Computed values

K7ZrP4 (Pmn21)
functional: r²SCAN+rVV10
calculated width of the forbidden gap in the insulating spin sub-band: 2.21 eV

Na3CeCr2Se6 (C2/m)
functional: r2SCAN
calculated width of the forbidden gap in the insulating spin sub-band: 2.18 eV